[HSE06] LaZrPd6 [P4/mmm, no. 123]: computed bandgap energy = 0.0 eV
[r²SCAN+SOC] Cs2UO2Cl4 [C2/m, no. 12], electrons in the conduction band (remark: The electrons are so heavy that they may hop rather than move in bands, which the calculation assumes): (PF/τ)_max (300 K) = 1.1 ×10¹⁰ W/(m K² s), (PF/τ)_max (600 K) = 0.63 ×10¹⁰ W/(m K² s), (PF/τ)_max (900 K) = 0.47 ×10¹⁰ W/(m K² s)